Simulation summary

cubic ScN(100)/trigonal PtS2(0001); r2SCAN+rVV10 with HSE06 band edges; barrier height for holes going from ScN to PtS2 0.878 eV; barrier height for electrons going from PtS2 to ScN 0.601 eV